Simulation summary

AgPF₆ (Fm3̄m) | r²SCAN+rVV10 | magnetic moment per formula unit 0.00 μB